formula & space group & method & remark & result \\
\hline
Sr2AuP2 & C2/m & r²SCAN+rVV10 & - & unit-cell volume 485.6 Å³; number of formula units Z 4 \\
Mo8O21 & C2 & r²SCAN+U & - & unit-cell volume 842.7 Å³; number of formula units Z 2 \\
PdNiGeSi & Pm & PET-OMat-S (machine-learned potential) & - & unit-cell volume (8 atoms) 114.6 Å³ \\
LaAg4Al2 & I4/mmm & DFT-PBEsol & - & unit-cell volume 262.5 Å³; number of atoms in the cell 14 \\
MoGaO4 & Cmmm & MACE-MPA-0 (machine-learned potential) & doubtful: it relaxed to a cell whose proportions differ from the given one's by over 8% & unit-cell volume (Z = 2) 133.6 Å³ \\
Cm3Si2S8Br & C2/c & DFT (r2SCAN) & - & unit-cell volume 1286 Å³; number of atoms in the cell 56 \\
Zr2Ta6O19 & P63/mcm & r²SCAN+rVV10 & - & unit-cell volume (54 atoms) 661.5 Å³ \\
ScBe5 & P6/mmm & DFT (r2SCAN) & - & unit-cell volume (6 atoms) 62.52 Å³ \\
TiNbMoN3 & R3 & DFT (r2SCAN) & - & unit-cell volume (hexagonal axes) 182.3 Å³; number of formula units Z 3 \\
RuPtGaAl & F-43m & N12 & - & unit-cell volume 219.4 Å³; number of atoms in the cell 16; volume per atom 13.71 Å³ \\
CuBSSe & Cc & PBE0 & - & unit-cell volume (Z = 4) 247.9 Å³; volume per atom 15.49 Å³ \\
CaLaBiZrO6 & R3 & SevenNet-0 (machine-learned potential) & - & unit-cell volume (hexagonal axes, Z = 3) 465.3 Å³ \\